At the r2SCAN level, ErFe6Ge6 (P6/mmm) shows a wavelength at the reflectance minimum of 450 nm and a R at the reflectance dip of 46 %.

At the r2SCAN level, TaCuZn2 (P4mm, no. 99) shows a wavelength at the reflectance minimum of 630 nm and a R at the reflectance dip of 44 %.